Computed values

Formula; Symmetry; Theory; Remark; Result
SrNbO2N; Ima2; r²SCAN with spin–orbit coupling; The undoped crystal's own electrons and holes change the coefficient by 10 μV/K or more up to 10¹⁹ per cm³ at 900 K, and the second set's often at heavier doping and lower temperature too. Those values hang on the gap, and on giving electrons and holes the same relaxation time. r2SCAN usually makes a gap too narrow. HSE06 gives these bands a gap of 1.37 eV; "σ/τ (undoped, 600 K) 0.0033 ×10¹⁸ per Ω m s; σ/τ (undoped, 900 K) 0.090 ×10¹⁸ per Ω m s"
Lu3BC3; Cmcm; r²SCAN with spin–orbit coupling; The undoped crystal's own electrons and holes change the coefficient by 10 μV/K or more up to 10²¹ per cm³ at 300 K, up to 10²¹ at 600 K and up to 10²¹ at 900 K, and the second set's often at heavier doping and lower temperature too. Those values, of which some even have their sign reversed, hang on the overlap, and on giving electrons and holes the same relaxation time. r2SCAN can close a real gap; "σ/τ (undoped, 300 K) 87 ×10¹⁸ per Ω m s; σ/τ (undoped, 600 K) 88 ×10¹⁸ per Ω m s; σ/τ (undoped, 900 K) 90 ×10¹⁸ per Ω m s"
Cu2HgGeTe2S2; Fmm2; r²SCAN with spin–orbit coupling; The undoped crystal's own electrons and holes change the coefficient by 10 μV/K or more up to 10²⁰ per cm³ at 300 K, up to 10²⁰ at 600 K and up to 10²¹ at 900 K, and the second set's often at heavier doping and lower temperature too. Those values, of which some even have their sign reversed, hang on the overlap, and on giving electrons and holes the same relaxation time. r2SCAN can close a real gap. HSE06 gives these bands a gap of 0.40 eV; "a-axis electrical conductivity per relaxation time σ/τ of the undoped material at 300 K 2.7 ×10¹⁸ per Ω m s; a-axis electrical conductivity per relaxation time σ/τ of the undoped material at 600 K 5.7 ×10¹⁸ per Ω m s; a-axis electrical conductivity per relaxation time σ/τ of the undoped material at 900 K 10 ×10¹⁸ per Ω m s; intrinsic σ/τ along b at 300 K 3.1 ×10¹⁸ per Ω m s; intrinsic σ/τ along b at 600 K 5.2 ×10¹⁸ per Ω m s; intrinsic σ/τ along b at 900 K 8.1 ×10¹⁸ per Ω m s"
CuCd2InS4; I-42m; r²SCAN with spin–orbit coupling; The undoped crystal's own electrons and holes change the coefficient by 10 μV/K or more up to 10¹⁸ per cm³ at 600 K and up to 10¹⁹ at 900 K, and the second set's often at heavier doping and lower temperature too. Those values, of which some even have their sign reversed, hang on the gap, and on giving electrons and holes the same relaxation time. r2SCAN usually makes a gap too narrow. HSE06 gives these bands a gap of 1.47 eV; "σ/τ (undoped, 600 K) 0.020 ×10¹⁸ per Ω m s; σ/τ (undoped, 900 K) 0.25 ×10¹⁸ per Ω m s"